DFT results

Compound & Space group & System & Theory & Remark & Result & measured \\
\hline
tetragonal Hf$_{3}$TiZn$_{2}$ & P4mm & - & r2SCAN & - & mean interband ε2 from 800 to 2500 nm 23 & - \\
orthorhombic K$_{2}$HI$_{2}$O$_{6}$Cl & Pca2$_{1}$ & - & r²SCAN shifted to the HSE06 gap & - & refractive index at 589 nm (along a) 1.99; refractive index at 589 nm (along b) 1.90; refractive index at 589 nm (along c) 1.82 & K2HI2O6Cl (phase not stated): refractive index 1.74 (at 1064 nm, middle principal value), refractive index 1.67 (at 1064 nm, least principal value) \\
hexagonal Nb$_{2}$Co$_{3}$Si & P6$_{3}$/mmc & - & r2SCAN & - & volume 12.6 Å³ per atom & - \\
orthorhombic osmium disilicide(110) surface & Cmce & - & r2SCAN & - & surface energy 1.68 J/m² & - \\
CaIrO3-type iron sesquioxide & - & - & PBEsol & - & density of states within about 0.2 eV of the Fermi level 0.854 states/eV per atom; spin polarisation near the Fermi level -90.06 %; largest spin moment on one atom 3.713 μB & Fe2O3 (α, corundum, R-3c): ordered moment 5 μB (for Fe, approximate, neutron diffraction) \\
hexagonal Sc$_{4}$AlN$_{2}$S & P$\bar{6}$m2 & - & r2SCAN & - & absorption of a small sphere in water (400 to 700 nm) 21 μm²/μm³; absorption of a small sphere in water (700 to 1350 nm) 8.4 μm²/μm³ & - \\
LaNi2GeSb & P4/nmm & - & r²SCAN+rVV10 & - & bulk modulus 114 GPa & - \\
orthorhombic Ni$_{2}$Mn$_{2}$Th$_{5}$N$_{9}$(019) surface & Immm & - & r²SCAN+rVV10 & - & surface energy 1.81 J/m² & - \\
TlCuPu2S4 & Cmcm & - & r2SCAN & - & electrons per atom (filled shells, Tl 6s) 1.9; band centre from the valence band top (filled shells, Tl 6s) -4.92 eV; electrons per atom (filled shells, Tl 6p) 0.8; electrons per atom (filled shells, Cu 3d) 9.7; band centre from the valence band top (filled shells, Cu 3d) -2.42 eV; electrons per atom (filled shells, Pu 6d) 2.0 & - \\
tetragonal Y$_{4}$Mg$_{3}$Ir & P4/mmm & - & r2SCAN & - & unscreened plasma energy of free electrons 3.50 eV; least unscreened plasma energy over polarisations 3.09 eV; lowest plasmon 11.74 eV; plasmonic quality −ε1/ε2 at 633 nm 0.19; sunlight absorbed by an opaque piece 43 %; daylight through a 10 nm film 34 % & - \\
niobium trisulphide-HP & - & T = 300 K & r²SCAN+rVV10 & - & median free path (heat carriers) 51 nm; median speed (heat carriers) 2.6 km/s; median lifetime (heat carriers) 17 ps & - \\
TiF4 & Pnma & - & r²SCAN+rVV10 & - & elastic constant (C44) 12.5 GPa; elastic constant (C55) 10.5 GPa; elastic constant (C66) 19.3 GPa & - \\
rhombohedral La$_{2}$Cu$_{15}$Ag$_{2}$ & R$\bar{3}$m & - & r2SCAN & - & resistivity times mean free path along worst axis 19.1 ×10⁻¹⁶ Ω m² & - \\
GdFe2 & F-43m & - & PBEsol & - & volume 15.1 Å³ per atom & - \\
cubic W$_{6}$Ni$_{6}$C & Fd$\bar{3}$m & - & r2SCAN & - & phonon-limited resistivity at 300 K 83.0 μΩ cm & - \\
tetragonal Al$_{8}$NP$_{7}$ & P$\bar{4}$m2 & - & r2SCAN & - & hole mass (harmonic mean over directions) 0.499 m_e & - \\
hexagonal indium(II) sulfide & P6$_{3}$/mmc & n-type carriers & r²SCAN with spin–orbit coupling & - & Seebeck coefficient at 900 K (doping 1e+18 per cm³) -435 μV/K; Seebeck coefficient at 900 K (doping 1e+19 per cm³) -246 μV/K; Seebeck coefficient at 900 K (doping 1e+20 per cm³) -117 μV/K & - \\
CdO$_{2}$Sr & No. 123 & - & SCAN & - & density of states within about 0.2 eV of the Fermi level 0.082 states/eV per atom & - \\
Pt3Ni & Pmmm & (110) surface, 6.6 Å film & PBEsol+DMFT & - & largest lasting moment of a d shell in the paramagnet 0.739 μB; largest instantaneous moment of a d shell 1.078 μB & - \\
Hf2Zr4In3N3 & C2/c & - & r2SCAN & - & field gradient Vzz (Hf) 7.69 ×10²¹ V/m²; field gradient's asymmetry (Hf) 0.22; quadrupole coupling size (Hf) 626 MHz; highest NQR line (Hf) 134 MHz & - \\
orthorhombic CaMgGa & Pmmn & - & r2SCAN & - & shear modulus 25.4 GPa; Young's modulus 63.1 GPa; Poisson ratio 0.24; density 3.02 g/cm³; hydrostatic bulk modulus 40.3 GPa; universal anisotropy index 1.9 & - \\
monoclinic bismuth triselenide & P2$_{1}$/m & - & r²SCAN with spin–orbit coupling & The undoped crystal's own electrons and holes change the coefficient by 10 μV/K or more up to 10¹⁹ per cm³ at 600 K and up to 10²⁰ at 900 K, and the second set's often at heavier doping and lower temperature too. Those values, of which some even have their sign reversed, hang on the gap, and on giving electrons and holes the same relaxation time. r2SCAN usually makes a gap too narrow. HSE06 gives these bands a gap of 0.62 eV & undoped Seebeck coefficient with scattering by density of states (300 K) -750 μV/K; undoped Seebeck coefficient with scattering by density of states (600 K) -366 μV/K; undoped Seebeck coefficient with scattering by density of states (900 K) -244 μV/K & - \\
cubic ScMgAgAu & F$\bar{4}$3m & - & r2SCAN & - & interband ε2 (3 eV) 6.6; interband ε2 (5 eV) 8.8 & - \\
Zn3FeInO6 & R3m & - & r²SCAN+U & - & shear modulus 52.8 GPa; Young's modulus 143 GPa; Poisson ratio 0.35; density 5.88 g/cm³; hydrostatic bulk modulus 164 GPa; universal anisotropy index 0.21 & - \\
GeSi6C & Amm2 & -1.5% uniaxial strain along [001] & HSE06 & - & density of states within about 0.2 eV of the Fermi level 0.035 states/eV per atom & - \\
smithsonite (zinc(II) carbonate) & - & oxygen-site fluorine & DD-RSH-CAM & - & transition level above valence band (+1/0) 5.71 eV; transition level below conduction band (+1/0) 2.49 eV; transition level above valence band (0/-1) 5.90 eV; transition level below conduction band (0/-1) 2.30 eV & - \\
monoclinic Ag$_{2}$Ga$_{2}$TeSe$_{3}$ & C2 & - & HSE06 with spin–orbit coupling & - & undoped carriers of each sign (900 K) 5.9e+15 per cm³ & - \\
triclinic C$_{16}$H$_{17}$BrN$_{2}$O$_{4}$ & P$\bar{1}$ & - & r²SCAN+rVV10 & - & nearest neighbours (C–H) 1.08 Å; nearest neighbours (C–O) 1.22 Å; nearest neighbours (C–N) 1.30 Å; nearest neighbours (C–C) 1.37 Å; nearest neighbours (C–Br) 2.00 Å & - \\
rhombohedral YAg$_{3}$Te$_{3}$ & R$\bar{3}$ & n-type carriers & r²SCAN with spin–orbit coupling & The undoped crystal's own electrons and holes change the coefficient by 10 μV/K or more up to 10¹⁸ per cm³ at 900 K, and the second set's often at heavier doping and lower temperature too. Those values hang on the gap, and on giving electrons and holes the same relaxation time. r2SCAN usually makes a gap too narrow. HSE06 gives these bands a gap of 1.48 eV & Seebeck coefficient at 900 K (doping 1e+18 per cm³) -710 μV/K; Seebeck coefficient at 900 K (doping 1e+19 per cm³) -531 μV/K; Seebeck coefficient at 900 K (doping 1e+20 per cm³) -336 μV/K; Seebeck coefficient at 900 K (doping 1e+21 per cm³) -152 μV/K & - \\
EuO$_{6}$SbTi & No. 149 & antimony-121 Mössbauer spectra & r2SCAN & - & isomer shift against InSb (Sb) 8.20 mm/s; quadrupole coupling (Sb) -1.08 mm/s; field gradient Vzz (Sb) 2.46 ×10²¹ V/m²; field gradient's asymmetry (Sb) 0.00 & - \\
SrAlTaO5 & C2/c & at 300 K & r2SCAN & - & frequency below which heat is carried (50%) 59 cm-1; frequency below which heat is carried (90%) 319 cm-1 & - \\
TiN (110)–1L MoSe$_{2}$ interface & - & - & r²SCAN+rVV10 & - & unrelaxed work of separation 1.25 J/m²; spacing 2.48 Å; work function of the contact 3.07 eV; change of vacuum level on adding the sheet 1.17 eV & - \\